DFT results

With r2SCAN, we obtain for Mo5WNb4 [P4/mmm, No. 123] a second-order elastic constant C11 of 421 GPa, a second-order elastic constant C12 of 150 GPa, a second-order elastic constant C13 of 147 GPa, a second-order elastic constant C33 of 417 GPa, a second-order elastic constant C44 of 66.3 GPa and a second-order elastic constant C66 of 73.6 GPa.

Calculations on HgGd2O4 [C2/m, No. 12] with r2SCAN yield a Weiss constant θ of -19 K.

Calculations on Bi4InBa2 [I4/mmm, No. 139] with r2SCAN+rVV10 yield a Re εr at 633 nm wavelength of -9.7 and an ε2 at 633 nm of 12.

With LDA, we obtain for InCo7 [Fm-3m, No. 225] (remark: doubtful) a density of states N(E) averaged over approximately EF ± 0.2 eV of 1.673 states/eV per atom.

With r2SCAN+rVV10, we obtain for C10H13NO [P1, No. 1] an energy separation between the two highest valence bands of 0.07 eV.

Measurements on unstrained SiC (α, wurtzite, P63mc) find an electron mass of 0.6 m_e. Calculations on 36H-SiC [P3m1, No. 156] ((0001) biaxial strain, ε = -0.75%) with PBEsol yield a CBM effective mass of 0.51 m₀.

With r2SCAN, we obtain for the (0001) facet of GeSiO4 [P3_121, No. 152] (outermost layer O, subsurface Si and, on the other side, outermost layer O, subsurface Ge) an averaged surface energy E_surf of 1.33 J m⁻², an occupied surface-state energy referenced to the valence band top of 1.74 eV and a directionally averaged mean tensile surface stress f of -1.8 N/m.

With r2SCAN+rVV10 with HSE06 band edges, we obtain for Fm-3m Li2Te(110) on P42/mnm SnO2(100) a VBM of Li2Te relative to SnO2 of 2.31 eV and a CBM of Li2Te relative to SnO2 of 2.38 eV.